First-principles data

[r2SCAN meta-GGA] (001) ScTi2 surface (Cmcm), ScTi2-terminated, with ScTi2 beneath: surface energy per unit area = 1.7 J m⁻²
[r2SCAN meta-GGA] (321) ZrMo2Al4 surface (I4/mmm): surface energy per unit area = 2.1 J m⁻²